First-principles data

When CaMo16O44 (R-3) is calculated with DFT (r2SCAN) (remark: the magnetic order is undecided), the total magnetic moment per atom is 0.03 μ_B/atom.
When La5Zr3N8 (R-3m) is calculated with DFT (r2SCAN), the total magnetic moment per atom is 0.00 μ_B/atom.
We ran DFT (r2SCAN) on Fe2NiB2 (P2/m) and found that its total magnetic moment per atom is 1.01 μ_B/atom.
We ran r²SCAN+rVV10 on CdZnSn2Sb4 (P21) and found that its total magnetic moment per atom is 0.00 μ_B/atom.